First-principles data

Compound & Space group & Theory & Remark & Result \\
\hline
trigonal ordered YInSe$_{0.5}$S$_{1.5}$ & P3m1, No. 156 & DFT (r2SCAN) & signs depend on the cell's orientation & d$_{33}$ (SHG) 14.4 pm/V; d$_{22}$ (SHG) 4.23 pm/V; d$_{31}$ (SHG) 1.28 pm/V \\
CaLaAlO4 & I4mm & DFT (r2SCAN) & signs depend on the cell's orientation & d$_{33}$ (SHG) 1.98 pm/V; d$_{31}$ (SHG) -1.64 pm/V \\
tetragonal ordered AgGa$_{0.5}$Al$_{0.5}$Se$_{2}$ & I$\bar{4}$, No. 82 & DFT (r2SCAN) & signs depend on the cell's orientation & d$_{14}$ (SHG) 24.9 pm/V; d$_{31}$ (SHG) -8.18 pm/V \\
Bi2WO6 & Aea2 & DFT (r2SCAN) & signs depend on the cell's orientation & d$_{33}$ (SHG) -8.57 pm/V; d$_{31}$ (SHG) -6.32 pm/V; d$_{32}$ (SHG) -4.28 pm/V \\